First-principles data

crystal, space group, method, result
CsNa2BN2, "I4/mmm, no. 139", HSE06, unit cell volume 200.2 Å³; number of formula units Z 2
Hg2GeTe4, "Fmm2, no. 42", PET-MAD-S 1.6 (machine-learned potential), unit cell volume 989.6 Å³; number of formula units Z 4
Na3MoO4Cl, P4/nmm, MS2, unit cell volume 294.7 Å³; number of formula units Z 2
Tl3AsSe3, "R3m, no. 160", r2SCAN, unit cell volume (hexagonal axes) 632.9 Å³; number of formula units Z 3
YSc4Zr, "Amm2, no. 38", PBEsol, unit cell volume 293.5 Å³; number of atoms in the cell 12
CrRhPt2, "I4/mmm, no. 139", r2SCAN, unit cell volume (8 atoms) 115.3 Å³
Sr2LaSi6, "P6/mmm, no. 191", OFR2, unit cell volume (Z = 1) 198.4 Å³
(NH4)(N3O4), "P2_1/c, no. 14", r2SCAN+rVV10, unit cell volume (48 atoms) 425.8 Å³
CaTaN2, "R-3m, no. 166", MACE-MPA-0 (machine-learned potential), unit cell volume (hexagonal axes) 146.5 Å³; number of atoms in the cell 12
Nb2Co3Ag, "R-3m, no. 166", PET-OMat-S (machine-learned potential), "unit cell volume (hexagonal axes, 18 atoms) 253.9 Å³"
Cs4AuI2Cl, "P2/m, no. 10", r2SCAN, unit cell volume (Z = 1) 414.6 Å³; volume per atom 51.83 Å³
inverse perovskite Ti3InN, -, HSE06, unit cell volume 72.08 Å³; number of atoms in the cell 5
cubic SiB6, -, rev-vdW-DF2, unit cell volume 70.42 Å³; number of formula units Z 1
Cu2C, "Pnnm, no. 58", r2SCAN, unit cell volume (6 atoms) 64.08 Å³
MgHg3SSe3, P3m1, LDA, unit cell volume 209.9 Å³; number of formula units Z 1
HfNiSi2, "Pmn2_1, no. 31", CHGNet 0.3.0 (machine-learned potential), unit cell volume (Z = 2) 114.7 Å³